Computed values

r²SCAN+rVV10 gives C12H16Cl2N4Ni in P2_1/c an energy above the convex hull of 139 meV per atom, an atomisation energy per atom of 4.68 eV atom⁻¹ and a D_calc of 1.67 g/cm^3.